BaCa2Ge4 (space group Immm) | DFT-r2SCAN | real part of the dielectric function at 633 nm: 9.4 | ε″(633 nm): 10
Ag₂PtPd₂ (space group No. 166) | DFT-r2SCAN | real part of the dielectric function at 633 nm: -14 | ε″(633 nm): 16
PtYSr₂O₆ (space group No. 225) | DFT-r2SCAN | real part of the dielectric function at 633 nm: 3.7 | ε″(633 nm): 1.3
Sc2SeBr2 (space group R-3m) | r²SCAN+rVV10 | real part of the dielectric function at 633 nm: -1.1 | ε″(633 nm): 8.2
IrCo₂ (space group No. 63) | DFT-r2SCAN | real part of the dielectric function at 633 nm: -6.7 | ε″(633 nm): 41
IrZr (space group No. 11) | DFT-r2SCAN | real part of the dielectric function at 633 nm: 2.1 | ε″(633 nm): 23
NbHf₂C₃ (space group No. 62) | DFT-r2SCAN | real part of the dielectric function at 633 nm: 7.0 | ε″(633 nm): 7.5
In₄PtPd₃Sr₂ (space group No. 115) | DFT-r2SCAN | real part of the dielectric function at 633 nm: -12 | ε″(633 nm): 11